We ran r2SCAN meta-GGA on CuBa2O2I in P2_1/m, No. 11 and found that its unit cell volume (Z = 4) is 685.9 Å³.
We ran r2SCAN meta-GGA on CuSi in Immm, No. 71 and found that its unit cell volume is 110.6 Å³, its number of formula units Z is 4 and its volume per atom is 13.83 Å³.
We ran revTPSS on InSb2O4Cl in P4/mmm, No. 123 and found that its unit cell volume is 120.0 Å³ and its number of atoms in the cell is 8.
When InNiO3 in Pnma, No. 62 is calculated with HSE06 hybrid DFT, the conventional cell volume is 200.8 Å³ and the number of formula units Z is 4.
When PdCs3H3 in P4/mmm, No. 123 is calculated with r2SCAN meta-GGA, the unit cell volume (7 atoms) is 202.1 Å³.
When ScSiSe in P4/nmm is calculated with r²SCAN+rVV10, the cell volume V (Z = 2) is 111.6 Å³.
We ran DFT (PBE) on SnCaCs2Br6 in P4/mmm, No. 123 and found that its unit cell volume (Z = 1) is 398.9 Å³ and its volume per atom is 39.89 Å³.
We ran DFT-LDA on CsGeSb in P3m1, No. 156 and found that its unit cell volume (3 atoms) is 100.3 Å³ and its volume per atom is 33.43 Å³.
We ran DFT (PBEsol) on Cu2ScYTe4 in P2/m, No. 10 and found that its unit cell volume is 207.7 Å³ and its number of atoms in the cell is 8.
We ran DFT-LDA on AgInS in Cmme, No. 67 and found that its unit-cell volume is 330.2 Å³ and its number of atoms in the cell is 12.
When GST124 in I-4m2, No. 119 is calculated with PET-OMat-S (machine-learned potential), the unit cell volume (Z = 2) is 454.3 Å³ and the volume per atom is 32.45 Å³.
When RhCa2 in Fm-3m, No. 225 is calculated with DFT (PBEsol), the unit cell volume is 316.8 Å³ and the number of formula units Z is 4.
We ran RPBE on Al2AsP in P-4m2, No. 115 and found that its unit-cell volume is 90.34 Å³ and its number of formula units Z is 1.
We ran r²SCAN+rVV10 on LaCa3As3 in R3c, No. 161 and found that its cell volume (hexagonal axes, Z = 6) is 1097 Å³.
When HfZr2S2Se4 in P3m1 is calculated with r²SCAN+D3(BJ), the unit cell volume is 220.2 Å³, the number of atoms in the cell is 9 and the volume per atom is 24.47 Å³.
We ran DFT (PBEsol) on Sn4HgSeTe4 in I4mm, No. 107 and found that its unit cell volume is 586.1 Å³ and its number of atoms in the cell is 20.
We ran r2SCAN meta-GGA on Ba2AuN in R3m and found that its volume of the unit cell (hexagonal axes) is 336.9 Å³, its number of formula units Z is 3 and its volume per atom is 28.07 Å³.
We ran r2SCAN meta-GGA on RbAsIF3 in P-1, No. 2 and found that its conventional cell volume is 296.8 Å³, its number of formula units Z is 2 and its volume per atom is 24.73 Å³.
When HT-lithium cobalt oxide is calculated with DFT (PBEsol), the unit cell volume (hexagonal axes, Z = 3) is 94.77 Å³ and the volume per atom is 7.898 Å³.
When Pb2Mg3Na2 in Ibam, No. 72 is calculated with r2SCAN meta-GGA, the conventional cell volume (28 atoms) is 733.3 Å³ and the volume per atom is 26.19 Å³.
When RhFeNa2O4 in R-3m, No. 166 is calculated with r²SCAN+U, the cell volume V (hexagonal axes) is 257.0 Å³ and the number of formula units Z is 3.
We ran optB86b-vdW on Hf4SnO9 in C2, No. 5 and found that its cell volume is 442.1 Å³, its number of atoms in the cell is 28 and its volume per atom is 15.79 Å³.
We ran MACE-MPA-0 (machine-learned potential) on SrBaTe2 in R-3m, No. 166 and found that its cell volume V (hexagonal axes) is 491.7 Å³ and its number of formula units Z is 3.
We ran r2SCAN meta-GGA on SnNi4Y in F-43m, No. 216 and found that its volume of the conventional unit cell is 342.5 Å³ and its number of formula units Z is 4.